DFT results

HfTi5N5 (space group C2/m); r²SCAN; CIELAB lightness 84; a* coordinate in CIELAB color space 0.00; b* coordinate in CIELAB colour space 6; C* (CIELAB color) 6
Au3 C3 Hf2 Ti4 (space group No. 15); r²SCAN; Fermi-level DOS projected onto Hf 5d orbitals (per eV per Hf atom) 0.67; Fermi-level DOS projected onto Ti 3d orbitals (per eV per Ti atom) 0.94; Fermi-level DOS projected onto Au 5d orbitals (per eV per Au atom) 0.15; Fermi-level DOS projected onto C 2p orbitals (per eV per C atom) 0.095
BiSbAlS4Br (space group Cm), -0.8% biaxial strain in the (001) plane; HSE06+D3(BJ); theoretical bandgap 2.17 eV
Al3 Mn2 Si2 (space group No. 139), double counting: fixed, bands: pbesol, kelvin: 600; PBEsol+DMFT at 600 K with a fixed double counting, paramagnetic; DMFT-calculated electronic gap of the paramagnet 0.0 eV; mass enhancement m*/m from DFT+DMFT 1.27; coefficient of the T-linear electronic heat capacity per formula unit in DMFT 7.4 mJ/(mol K²); largest dynamically screened local magnetic moment along a single axis in the paramagnetic phase (DMFT) 0.20 μB; largest instantaneous local magnetic moment along one axis from DMFT 1.80 μB
Bi1 Mo1 O4 (space group No. 30); r2SCAN+U and HSE06; maximum longitudinal piezoelectric modulus e 3.94 C/m2; largest longitudinal piezoelectric charge coefficient 45.0 pC/N; largest piezoelectric shear constant d 103 pC/N; hydrostatic d coefficient magnitude 26.2 pC/N; effective g33 along the optimum direction 85.1 mV m/N; largest electromechanical coupling k_t² 25.2 %
interface between a-Mg₀.₆Y₀.₄O₁.₂ and gallium nitride; r²SCAN (remark: a learned potential made the glass); mass density of the insulator 3.967 g cm⁻³; insulator ε∞ 3.340
Al2 In1 P3(110) slab (space group No. 36), against: GaAs; HSE06, as a correction to r2SCAN; surface HSE06 ionization potential 5.88 eV; surface electron affinity (EA) from the HSE06 hybrid functional 3.35 eV
MgRhAu2 (space group P4/mmm); r²SCAN; Fermi-level DOS projected onto Rh 4d orbitals (per eV per Rh atom) 1.21; Fermi-level DOS projected onto Au 5d orbitals (per eV per Au atom) 0.14